Simulation summary

Within hybrid DFT (HSE06), Eu6STe5 (C2/m) (remark: another spin order may be lower) is found to have a magnetic moment of 42.0 μB/formula unit.
La3BC2O (Cmcm) was studied in DFT (r2SCAN), where its magnetic moment equals 0.00 μB/formula unit.
Within DFT (r2SCAN), MnFe2PtPd2 (C2/m) (remark: another spin order may be lower) is found to have a magnetic moment of 11.5 μB/formula unit.
CaAl2TaS6 (P-1) was studied in DFT (r2SCAN), where its magnetic moment equals 0.00 μB/formula unit.
Al2O2(CO3) (Pca2_1) was studied in HSE06+D3, where its magnetic moment equals 0.00 μB/formula unit.
NbMnSe5 (P2_1/m) was studied in rVV10 (remark: not the ground state), where its magnetic moment equals 3.56 μB/formula unit.
Within DFT-PBE, MoVSe4 (P-6m2) is found to have a magnetic moment of 0.93 μB/formula unit.
CsI (Fm-3m) was studied in r2SCAN+rVV10, where its magnetic moment equals 0.00 μB/formula unit.
KEuCo4P4 (Cmmm) was studied in PBE+U, where its magnetic moment equals 7.77 μB/formula unit.
TaVIrPt (Pmmm) was studied in DFT (r2SCAN), where its magnetic moment equals 0.00 μB/formula unit.
Mn2AuInTe2O12 (P-1) was studied in r2SCAN+U, where its magnetic moment equals 0.00 μB/formula unit.
Within DFT (r2SCAN), Zr2Fe2Ni5 (C2/m) is found to have a magnetic moment of 0.00 μB/formula unit.
Within r2SCAN+rVV10, RbGaTe2 (C2/m) is found to have a magnetic moment of 0.00 μB/formula unit.
Within DFT-PBEsol, thallium cobalt trichloride (TlCoCl3) (P6_3/mmc) (remark: other calculations of this phase find no net moment) is found to have a magnetic moment of 3.00 μB/formula unit.
CoAl2 (Fm-3m) was studied in DFT-PBEsol, where its magnetic moment equals 0.00 μB/formula unit.
Within DFT (r2SCAN), SrMo2O5 (R-3m) is found to have a magnetic moment of 0.00 μB/formula unit.